Computed values

ZrTiSn (P4/nmm) by optB88-vdW → conventional cell volume (6 atoms) 125.7 Å³
YAu (Cmcm) by r2SCAN → conventional cell volume (Z = 4) 190.3 Å³
Co5Ni3SiGe3 (P3m1) by PBEsol → unit cell volume 132.5 Å³, number of formula units Z 1
2H-SnS2 (P-3m1) by r²SCAN+D3(BJ) → unit-cell volume (Z = 1) 69.04 Å³
Tl2CdBrCl3 (Ama2) by PBE → unit-cell volume 998.8 Å³, number of formula units Z 4
VTiCN (P4/mmm) by PET-OMat-S (machine-learned potential) → volume of the conventional unit cell 37.72 Å³, number of atoms in the cell 4
TaWCo6 (P4/mmm) by PBEsol → cell volume V (Z = 1) 90.82 Å³, volume per atom 11.35 Å³
SrIrIn3Ga (Pmma) by r2SCAN → volume of the unit cell (12 atoms) 277.9 Å³